Simulation summary

At the r2SCAN + SOC level, Ni2FeS4 (Imma) shows a spin magnetisation of 0.15 T. At the DFT (r2SCAN) level, AgClF (C2/c) shows a calculated Eg^dir of 0.23 eV.